Computed values

| compound | space group | method | calculated difference between the direct and fundamental G0W0 band gaps without excitonic effects [eV] |
|---|---|---|---|
| MgZn3Se4 | I-42m | G₀W₀@r2SCAN | 0.00 |